crystal & symmetry & theory & result \\
\hline
NbTa2Fe3 & P4/mmm & GGA-PBEsol & volume of the conventional unit cell 83.36 Å³; number of atoms in the cell 6 \\
MnMgC$_2$O$_6$ & R$\bar{3}$ & LDA+U & volume of the conventional unit cell (hexagonal axes) 280.2 Å³; number of formula units Z 3 \\
Li$_4$Rh$_2$MgPb & R3m & GGA-PBEsol & volume of the conventional unit cell (hexagonal axes) 366.6 Å³; number of formula units Z 3; volume per atom 15.27 Å³ \\
ZrNi$_4$Cd & P6$_3$mc & r2SCAN meta-GGA & volume of the conventional unit cell 159.8 Å³; number of formula units Z 2 \\
cubic antiperovskite Ca3GeO & Pm-3m & MACE-MPA-0+D3(BJ) (machine-learned potential) & volume of the conventional unit cell (5 atoms) 105.3 Å³ \\
TaTiZnGa & I-4m2 & rev-vdW-DF2 & volume of the conventional unit cell 125.6 Å³; number of atoms in the cell 8 \\
MgZnCdHgSe$_4$ & I$\bar{4}$ & GGA-PBEsol & volume of the conventional unit cell 419.8 Å³; number of atoms in the cell 16; volume per atom 26.24 Å³ \\
SeAsPO$_6$F$_2$ & P3 & BEEF-vdW & volume of the conventional unit cell 159.1 Å³; number of formula units Z 1 \\
Cu2HgSnS2Se2 & Fmm2 & GGA-PBEsol & volume of the conventional unit cell (32 atoms) 718.4 Å³; volume per atom 22.45 Å³ \\
ScAlF$_6$ & R$\bar{3}$ & PET-MAD-S 1.6 (machine-learned potential) & volume of the conventional unit cell (hexagonal axes) 316.7 Å³; number of atoms in the cell 24 \\
Ta$_3$Nb$_4$ & I4/mmm & HSE06 hybrid DFT & volume of the conventional unit cell 251.0 Å³; number of formula units Z 2; volume per atom 17.93 Å³ \\
CdI2-type MgI$_2$ & - & DFT-LDA & volume of the conventional unit cell 97.76 Å³; number of atoms in the cell 3 \\
Pd6TeSe & Amm2 & r2SCAN meta-GGA & volume of the conventional unit cell 264.2 Å³; number of formula units Z 2 \\
ZnSiF6 & Fm-3m & r2SCAN meta-GGA & volume of the conventional unit cell (Z = 4) 404.8 Å³ \\
FeCuS & P4/nmm & MS-PBEl & volume of the conventional unit cell (6 atoms) 80.73 Å³ \\
Pd$_4$Ag$_2$ZnCd & P4/mmm & DFT-LDA & volume of the conventional unit cell 119.2 Å³; number of atoms in the cell 8; volume per atom 14.90 Å³ \\